Calculated properties

MgHgTe₂ (space group I-42d, no. 122), carriers: holes; a model fitted to full electron-phonon transport (PBEsol, on bands fitted to HSE06's, with spin-orbit coupling); optimised power factor S²σ for hole doping (directional mean, model calibrated on full matrix elements) 11 μW/(cm K²)
Al₂SnTe (space group I-42d, no. 122), carriers: holes; a model fitted to full electron-phonon transport (PBEsol, on bands fitted to HSE06's, with spin-orbit coupling); optimised power factor S²σ for hole doping (directional mean, model calibrated on full matrix elements) 19 μW/(cm K²)